We ran PBEsol on Hf2N2S (Immm) and found that its lowest ω_opt(Γ) (< 0 if imaginary) is 93.78 cm-1, its orientation-averaged linear thermal expansion coefficient αL(300 K) is 3.975 ppm/K, its mode-averaged Grüneisen parameter at room temperature is 0.851, its Cp at room temperature is 98.20 J/(mol K) and its entropy (298.15 K) is 116.60 J/(mol K). We ran PBEsol+DMFT on orthorhombic CuFeSi (Cmcm) (at 8 GPa) and found that its Sommerfeld coefficient γ is 11.544 mJ/(mol K²). When Cu6Sn5 with 2 of 12 Cu atoms replaced by Pd and 2 of 10 Sn atoms by Sb is calculated with r2SCAN, the volume change vs. the unreacted elements is -7.13 %, the formation enthalpy is -0.123 eV/atom and the energy with respect to the most stable combination of other phases is 0.0101 eV/atom. When tetragonal Sn3Fe (I4_1/acd) is calculated with r2SCAN, the energy above the hull (EAH) is 159 meV per atom, the cohesive energy is 3.45 eV per atom, the density of states at the Fermi level is 0.41 per eV per atom, the bare Sommerfeld coefficient is 3.84 mJ/(mol K²), the crystal density is 7.49 g/cc and the formation enthalpy with spin-orbit coupling is 0.162 eV per atom.